Computed values

PBEsol with the coupling to phonons predicts that NaCl-type ScBi has a Sommerfeld coefficient of 1.03 mJ/(mol K²).
PBEsol gives AgNbP2 (R-3m) a volume of 16.4 A^3/atom.
PBEsol gives copper silver oxide (CuAg3O2) (R-3m) a volume of 16.1 A^3/atom.
PET-OMAD-S (machine-learned potential) predicts that fluorite-type AuAl2 has a polycrystalline longitudinal sound velocity of 4.415 km/s, a v_t (polycrystal) of 2.171 km/s and a Debye temperature from elastic constants of 276.8 K. In the lab, AuAl2 (Fm-3m) shows a Debye temperature of 192 K (from 197Au recoil-free fraction, Mössbauer recoil-free fraction).